Simulation summary

Formula; Symmetry; Functional; rms vibrational amplitude of sodium along a single axis at T = 298 K [Å]; rms vibrational amplitude of tantalum along a single axis at T = 298 K [Å]; rms vibrational amplitude of oxygen along a single axis at T = 298 K [Å]
NaTa3O8; Ibam; DFT-r2SCAN; 0.135; 0.058; 0.078